First-principles data

Calculations on electrons as charge carriers in RbTmS₂ (R-3m, #166) with r2SCAN + spin-orbit coupling yield a thermoelectric power at 300 K and a carrier density of 1e+18 cm⁻³ of -528 uV/K, a thermoelectric power at 300 K and a carrier density of 1e+19 cm⁻³ of -331 uV/K, a thermoelectric power at 300 K and a carrier density of 1e+20 cm⁻³ of -150 uV/K and a thermoelectric power at 300 K and a carrier density of 1e+21 cm⁻³ of -41 uV/K.

With r2SCAN+rVV10 and r2SCAN, we obtain for BiIn₂GaS₆ (P2₁/m, #11) a position of the strongest infrared absorption band of 139 cm⁻¹, an IIR of the strongest band of 818 km/mol, a sum of infrared (IR) band intensities of 4697 km/mol and a maximum polar-mode LO frequency ωLO of 414 cm⁻¹.

With r²SCAN, we obtain for CuMnTe₃ (P-1, #2) an average volume per atom of 25.0 Å³ per atom.

Calculations on Pa2Np2S7 (Cm) with r²SCAN yield a maximum local spin magnetic moment μ_spin within a sphere of 3.63 Bohr magnetons.

With r²SCAN, we obtain for LaNiPtSn₂ (P2₁/m, #11) an interband part of Im ε(ω) at a photon energy of 3 eV of 11 and an interband part of Im ε(ω) at a photon energy of 5 eV of 8.1.

With r²SCAN, we obtain for Mn₃Cu₄Ge₂ (P-62m, #189) an average Bader charge of Mn of 0.65 e, an average Bader charge of Cu of -0.20 e and an average Bader charge of Ge of -0.57 e.

With HSE06 + spin-orbit coupling, we obtain for SbTeSe (C2/m) an intrinsic conductivity per relaxation time σ/τ at 300 K along the least conductive axis of 0.014 ×10¹⁸ per Ω m s, an intrinsic conductivity per relaxation time σ/τ at 600 K along the least conductive axis of 0.39 ×10¹⁸ per Ω m s and an intrinsic conductivity per relaxation time σ/τ at 900 K along the least conductive axis of 1.6 ×10¹⁸ per Ω m s.

Calculations on TaV2Mo5 (I4/mmm) with GGA-PBEsol yield a formation energy of -0.11 eV/atom.